First-principles data

ilmenite-type NaMgCl₃ was studied in r2SCAN with spin–orbit coupling, where its spin splitting ΔEVB equals 0.00 meV, its linear-in-k valence-band spin-splitting parameter equals 0.00 eV Å, its CB spin splitting equals 0.00 meV and its spin-splitting coefficient αCB equals 0.00 eV Å.
Within r2SCAN with spin–orbit coupling, CaAsP (C2) is found to have a spin splitting ΔEVB of 8 meV and a CB spin splitting of 5 meV.
Within r2SCAN with spin–orbit coupling, SrPtBr₆ (C2/c) is found to have a spin splitting ΔEVB of 0.00 meV, a linear-in-k valence-band spin-splitting parameter of 0.00 eV Å, a CB spin splitting of 0.00 meV and a spin-splitting coefficient αCB of 0.00 eV Å.
C16H13Cl2P (P-1) was studied in r2SCAN with spin–orbit coupling, where its spin splitting ΔEVB equals 0.00 meV, its linear-in-k valence-band spin-splitting parameter equals 0.00 eV Å, its CB spin splitting equals 0.00 meV and its spin-splitting coefficient αCB equals 0.00 eV Å.
C₃H₉AlCl₂OSi (P2₁/c) was studied in r2SCAN with spin–orbit coupling, where its spin splitting ΔEVB equals 0.00 meV, its linear-in-k valence-band spin-splitting parameter equals 0.00 eV Å, its CB spin splitting equals 0.00 meV and its spin-splitting coefficient αCB equals 0.00 eV Å.
Within r2SCAN with spin–orbit coupling, RbHg₂BSe₄ (I222) is found to have a spin splitting ΔEVB of 32 meV, a linear-in-k valence-band spin-splitting parameter of 0.30 eV Å, a CB spin splitting of 0.00 meV and a spin-splitting coefficient αCB of 0.18 eV Å.
Within r2SCAN with spin–orbit coupling, ordered Cs₀.₅Rb₀.₅H (P4/mmm) is found to have a spin splitting ΔEVB of 0.00 meV, a linear-in-k valence-band spin-splitting parameter of 0.00 eV Å, a CB spin splitting of 0.00 meV and a spin-splitting coefficient αCB of 0.00 eV Å.
BaLaAgCl₆ (P-31c) was studied in r2SCAN with spin–orbit coupling, where its spin splitting ΔEVB equals 0.00 meV, its linear-in-k valence-band spin-splitting parameter equals 0.00 eV Å, its CB spin splitting equals 0.00 meV and its spin-splitting coefficient αCB equals 0.00 eV Å.
C₁₆H₁₅N (P2₁) was studied in r2SCAN with spin–orbit coupling, where its spin splitting ΔEVB equals 0.00 meV and its CB spin splitting equals 0.00 meV.
Cs2Li2SiS4 (P-1) was studied in r2SCAN with spin–orbit coupling, where its spin splitting ΔEVB equals 0.00 meV, its linear-in-k valence-band spin-splitting parameter equals 0.00 eV Å, its CB spin splitting equals 0.00 meV and its spin-splitting coefficient αCB equals 0.00 eV Å.
Cd₂InPaO₆ (R3) was studied in r2SCAN with spin–orbit coupling, where its spin splitting ΔEVB equals 22 meV, its linear-in-k valence-band spin-splitting parameter equals 0.19 eV Å and its CB spin splitting equals 0.00 meV.
Within r2SCAN with spin–orbit coupling, Li₄PdZrO₆ (C2) is found to have a spin splitting ΔEVB of 17 meV and a CB spin splitting of 3 meV.
Within r2SCAN with spin–orbit coupling, C₁₄H₁₄N₂ (P-1) is found to have a spin splitting ΔEVB of 0.00 meV, a linear-in-k valence-band spin-splitting parameter of 0.00 eV Å, a CB spin splitting of 0.00 meV and a spin-splitting coefficient αCB of 0.00 eV Å.
Within r2SCAN with spin–orbit coupling, Ra₂SrTi₃O₉ (Cmm2) is found to have a spin splitting ΔEVB of 0.00 meV and a CB spin splitting of 0.00 meV.
AlPO₄ (I-4) was studied in r2SCAN with spin–orbit coupling, where its spin splitting ΔEVB equals 0.00 meV and its CB spin splitting equals 0.00 meV.
Within r2SCAN with spin–orbit coupling, Bi₂ZnO₆ (P-31m) is found to have a spin splitting ΔEVB of 0.00 meV, a linear-in-k valence-band spin-splitting parameter of 0.00 eV Å, a CB spin splitting of 0.00 meV and a spin-splitting coefficient αCB of 0.00 eV Å.